Formula, Symmetry, Theory, Result
SrAl2O4 (strontium aluminum oxide), P21/c, DFT-r2SCAN, elongation of the equilibrium shape 1.041; flatness of the equilibrium shape 1.15; share of the equilibrium shape on its main form of face 20 %; mean surface energy of the equilibrium shape 1.47 J/m²; formation energy of a 5 nm particle -3.168 eV per atom; sphericity of the equilibrium shape 0.95
double perovskite ReFeCa2O6, -, DFT-r2SCAN, elongation of the equilibrium shape 1.07; flatness of the equilibrium shape 1.06; mean surface energy of the equilibrium shape 1.134 J/m²; formation energy of a 5 nm particle -2.320 eV per atom; sphericity of the equilibrium shape 0.94